First-principles data

ZnGa2S4 [P-42m]; HSE06; calculated E_g 3.20 eV